DFT results

| Compound | Symmetry | System | measured | Method | Theoretical bandgap of the PV cell absorber [eV] |
|---|---|---|---|---|---|
| chalcopyrite ZnSiAs2 | - | - | band gap 1.75 eV | HSE06, with r2SCAN's spin-orbit correction | 1.71 |
| anti-Ruddlesden–Popper Ca4As2O | I4/mmm | - | - | HSE06, with r2SCAN's spin-orbit correction | 1.86 |
| Ag3SbTe3 | R-3 | - | - | HSE06, with r2SCAN's spin-orbit correction | 0.86 |
| BaRh2Ge4S6 | Pbca | - | - | HSE06, with r2SCAN's spin-orbit correction | 2.09 |
| Zn3In4Te9 | C2 | light: sun, lifetime: 1, gap: HSE06, bands: semilocal | - | HSE06, with r2SCAN's spin-orbit correction | 1.38 |